DFT results

compound & symmetry & functional & computed lowest direct band-gap energy E_dir [eV] \\
\hline
AsS2 & C2/m & LDA & 1.226 \\